Q: What does r²SCAN+rVV10 give for cubic perovskite SrGeO₃?
A: The cell volume V (Z = 1) is 54.55 Å³.

Task: estimate the MACE-MPA-0 (machine-learned potential) result for Al2Ni3As (R-3m).
Answer: unit-cell volume (hexagonal axes) 234.9 Å³ and number of atoms in the cell 18

Task: estimate the PBE+U result for cubic Cd₈Ir₄Gd₃ (#225).
Answer: volume of the unit cell (Z = 8) 2504 Å³

Task: estimate the PBE result for La2ScAlO6 (P4/mmm).
Answer: volume of the unit cell 123.4 Å³ and number of atoms in the cell 10